Computed values

Calculations on HfZrTi2O8 (C2/m) with SevenNet-0+D3(BJ) (machine-learned potential) yield a unit-cell volume (24 atoms) of 280.4 Å³.

With DFT (PBEsol), we obtain for PtMoW2 (No. 123) a unit-cell volume (4 atoms) of 61.24 Å³ and a volume per atom of 15.31 Å³.

With DFT (PBE), we obtain for Mg4CdSSe4 (No. 44) a unit-cell volume of 533.2 Å³, a number of atoms in the cell of 20 and a volume per atom of 26.66 Å³.

With r2SCAN meta-GGA, we obtain for BiRuSc4 (No. 15) a unit-cell volume (Z = 4) of 567.6 Å³.